Simulation summary

| Compound | Symmetry | System | Theory | Remark | Result |
|---|---|---|---|---|---|
| crystalline W<sub>3</sub>TaC<sub>4</sub> on an a-ZrO<sub>2</sub> substrate | - | - | DFT-r2SCAN | a learned potential made the glass | metal work function after separation from the dielectric 3.934 eV; unrelaxed interfacial separation energy per unit area 2.022 J/m2 |
| LaAsO<sub>4</sub> (lanthanum arsenate) | No. 88 | p-type conduction | HSE06+SOC | The holes are so heavy that they may hop rather than move in bands, which the calculation assumes | highest power factor normalised by the relaxation time at 300 K 21 ×10¹⁰ W/(m K² s); highest power factor normalised by the relaxation time at 600 K 30 ×10¹⁰ W/(m K² s); highest power factor normalised by the relaxation time at 900 K 32 ×10¹⁰ W/(m K² s) |
| Cu<sub>2</sub>CeSi<sub>2</sub> | No. 139 | - | DFT-r2SCAN | - | lightness in the CIE L*a*b* color space 77; CIELAB a* 1; b* (CIELAB color) 2; chroma C* 2 |
| MnLaC<sub>2</sub> | No. 9 | - | DFT-r2SCAN | - | plasma frequency 2.11 eV; square root of the mean-square Fermi velocity 2.63 ×10⁵ m/s; ρ<sub>0λ</sub> product 31.6 ×10⁻¹⁶ Ω m²; lowest free-carrier plasma energy 1.33 eV; maximum Drude plasma frequency 2.51 eV; product of resistivity and electron mean free path along the most favourable axis 23.4 ×10⁻¹⁶ Ω m² |